Calculated properties

r²SCAN+rVV10 predicts that Ge(SO4)2 in C2/c has a net magnetic moment μ of 0.0 μB/atom.

r²SCAN predicts that TiRuRhAl in No. 216 (calculated at 300 K) has a cubic-to-harmonic force ratio in percent at classical thermal displacements of 10, a four-phonon share of heat-carrying phonon scattering in per cent of 4 and a percent of lattice heat conduction due to interband phonon tunneling of 0.00.

r²SCAN gives Ti2Ni2Pd2InAl in No. 115 a plasma frequency of 3.68 eV, an RMS Fermi velocity of 3.07 ×10⁵ m/s, a figure of merit ρ0λ of 11.8 ×10⁻¹⁶ Ω m², a lowest plasma frequency ωp of 3.62 eV, a largest principal plasma frequency of 3.79 eV and a ρλ product along the best axis of 11.8 ×10⁻¹⁶ Ω m².

r²SCAN+rVV10 shifted to the HSE06 gap predicts that C14H18BrNO4S in P21 has a n(0) of 1.69, an optical dielectric constant of 2.84, a refractive index at 589 nm of 1.71, an optical birefringence (λ → ∞) of 0.134, a birefringence at 589 nm of 0.148 and an Abbe number (νd) of 34.